Simulation summary

crystal	symmetry	functional	result
MgCu2GeTeSe3	Cm	r²SCAN	cell volume 383.7 Å³; number of formula units Z 2
Mg2Cd2SSe3	#156	GGA-PBEsol	cell volume 210.3 Å³; number of atoms in the cell 8